Computed values

Crystal	Symmetry	System	Theory	Remark	Result	measured
Ba₂Si₃O₈ (dibarium trisilicate)	P2₁/c, monoclinic	-	DFT (r2SCAN)	without LO-TO splitting	top optical phonon 1163 cm-1	-
Cl₄F₂GeRb₂	I4/mmm, tetragonal	on the lattice of Cs2GeF2Cl4	DD-RSH-CAM	-	calculated smallest direct gap 7.406 eV	-
orthorhombic GdAlO₃(100)/trigonal Hf₂N₂S(011̄1) stack, coincidence cell 2	-	-	r2SCAN+rVV10	-	work of separation 1.35 J/m²; shortest distance across 2.16 Å; interface dipole -0.759 eV	-
tetragonal Ir₃Si(001)/orthorhombic Ba₂ZnBi₂(010) stack	-	-	r2SCAN+rVV10	this method failed a lab check: work of separation	work of separation 2.13 J/m²	-
AlS₅SbSr₂	Cmc2₁, orthorhombic	-	DFT (r2SCAN)	-	powder d 5.67 pm/V; largest d with pump and harmonic polarised alike 7.22 pm/V; Miller ratio 0.044 pm/V	-
PbYb₂ (112̄0) surface	P6₃/mmc, hexagonal	terminated by PbYb2 over PbYb2	DFT (r2SCAN)	-	tensile surface stress averaged over directions 1.0 N/m	-
AgClSSr	R3̄m, rhombohedral	-	r2SCAN+rVV10	-	mean Bader charge (Ag) 0.35 e; mean Bader charge (Sr) 1.57 e; mean Bader charge (S) -1.11 e; mean Bader charge (Cl) -0.81 e	-
GeSeSnTe	Pm, monoclinic	+3% biaxial strain in the (001) plane, other dimensions held	hybrid DFT (HSE06)	-	calculated band gap 1.2 eV	-
ZnCrO₄ (zinc chromate(VI))	Cmcm, orthorhombic	-	DFT (r2SCAN)	-	vibrational free energy (50 K) 75 meV/atom; vibrational free energy (100 K) 73 meV/atom; vibrational free energy (200 K) 64 meV/atom; vibrational free energy (298 K) 48 meV/atom; vibrational free energy (600 K) -37 meV/atom; vibrational free energy (1000 K) -204 meV/atom	-
KSe₃	C2, monoclinic	-	r2SCAN+rVV10 shifted to the HSE06 gap	-	calculated onset above band gap 0.05 eV; onset of direct absorption at 10 per μm 1.84 eV; direct absorption at 589 nm 20 per μm; efficiency of an ideal solar cell 0.5 μm thick by direct absorption 30.2 %	-
CuTe₂Y	P3m1, trigonal	Mg substituting for Cu, in the growth that favours it most	r2SCAN+rVV10 with HSE06 band edges	-	formation energy with Fermi level at valence band top (charge +1) 0.60 eV; formation energy with Fermi level at valence band top (charge 0) 1.70 eV	-
ordered Hf₀.₇₅Zr₀.₂₅O₂	I4̄2m, tetragonal	Nb substituting for Zr	r2SCAN with HSE06 band edges	-	transition level above valence band (0/-1) 4.42 eV	-
KOH (caustic potash)	P2₁/c, monoclinic	n-type conduction	r2SCAN + spin-orbit coupling	-	Seebeck coefficient at 300 K (doping 1e+18 per cm³) -395 μV/K; Seebeck coefficient at 300 K (doping 1e+19 per cm³) -205 μV/K; Seebeck coefficient at 300 K (doping 1e+20 per cm³) -64 μV/K	-
tetragonal Pb₂ZrTiO₆(100) [perovskite (110)]/orthorhombic InBr(110) stack	-	-	r2SCAN+rVV10	-	shortest distance across 2.18 Å	-
CaSnN2	R-3m	at 600 K	DFT (r2SCAN)	-	lattice thermal conductivity within one 100 nm grain (a) 6.8 W/(m K); lattice thermal conductivity within one 100 nm grain (b) 6.8 W/(m K); lattice thermal conductivity within one 100 nm grain (c) 4.0 W/(m K)	-
Ac2GeI2	P-3m1	-	hybrid DFT (HSE06)	-	calculated least direct gap 0.84 eV; calculated band gap with spin-orbit coupling 0.75 eV; calculated least direct gap with spin-orbit coupling 0.76 eV	-
BiIr₂O₆ (112̄0) surface	P3̄1m, trigonal	5.3 Å film	DFT (r2SCAN)	not the ground state	net moment 0.1 μB/atom	-
CaEuK₂Sb₂	P4̄m2, tetragonal	-	r2SCAN+U	-	Neel temperature 13 K; mean field temperature 26 K; Curie Weiss temperature -29 K; magnon bandwidth 2.0 meV; fastest magnon speed 1.1 km/s	-
CeO₆PbTe	P3̄1c, trigonal	-	DFT (r2SCAN)	-	energy above hull 100 meV/atom; cohesive energy 4.84 eV/atom; density 6.65 g/cm³; formation energy with spin-orbit coupling -1.889 eV/atom	-
Al₂GaO₆Sc	C2/c, monoclinic	n-type conduction	r2SCAN + spin-orbit coupling	-	highest power factor over relaxation time (with a coefficient of at least 100 microvolt per K, 300 K) 2.9 ×10¹⁰ W/(m K² s)	-
SiO₂ (silicon(IV) oxide)	Cm, monoclinic	(201̄) surface	band alignment in G0W0 (on r2SCAN's bands)	from the mean of two faces 0.6 eV apart	surface ionisation energy by G0W0 at the most stable face 11.59 eV; surface electron affinity by G0W0 at the most stable face 1.76 eV	SiO2 (amorphous): surface ionisation energy = 9.4 eV; SiO2 (phase not stated): surface electron affinity = 0.9 eV
BaIn2O4	P21/m	Ni on In's site, site 2e at 0.84 0.25 0.89	r2SCAN with HSE06 band edges	-	emission width at 300 K (hole capture at charge -1) 0.59 eV	-
SbSn₄	R3̄m, rhombohedral	-	DFT (r2SCAN)	-	calculated band gap 0.0 eV	-
Zr6GeP2	P-62m	-	DFT (r2SCAN)	-	calculated band gap 0.0 eV	-
cubic antiperovskite Ca₃NSb	-	-	DFT (r2SCAN)	-	net moment 0.0 μB/atom	-
AsSb₂Se₃Y₆	C2/m, monoclinic	-	r2SCAN+rVV10	-	plasma frequency 3.64 eV; rms Fermi velocity 6.19 ×10⁵ m/s; resistivity times mean free path 24.3 ×10⁻¹⁶ Ω m²; lowest plasma frequency 3.32 eV; highest plasma frequency 3.94 eV; resistivity times mean free path along best axis 21.2 ×10⁻¹⁶ Ω m²	-
CrIn₅Y	P4/mmm, tetragonal	-	DFT (r2SCAN)	-	site moments (Y) -0.06 μB; site moments (Cr) 3.54 μB	-
GeMg₂Rh₃	P3̄m1, trigonal	-	DFT (r2SCAN)	-	elastic constant (C11) 283 GPa; elastic constant (C12) 112 GPa; elastic constant (C13) 102 GPa; elastic constant (C33) 288 GPa; elastic constant (C44) 86.9 GPa; elastic constant (C14) -2.6 GPa	-
Al₃Co₂Cu	I4/mmm, tetragonal	-	DFT (PBEsol)	-	bulk modulus 172 GPa	-
ordered GaTe₀.₅S₀.₅	Pmma, orthorhombic	-	HSE06+D3	-	net moment 0.0 μB/atom	-
AsGaIn₂P₂	C2, monoclinic	-	r2SCAN+D3(BJ)-ATM	-	calculated band gap 1.0 eV	-
HgKSbSr	F4̄3m, cubic	-	r2SCAN shifted to the HSE06 gap + spin-orbit coupling	-	refractive index at long wavelengths 4.06; electronic permittivity 16.5; refractive index at 589 nm 3.38; onset of direct absorption at 1 per μm 0.93 eV; calculated onset above band gap 0.00 eV; onset of direct absorption at 10 per μm 1.22 eV	-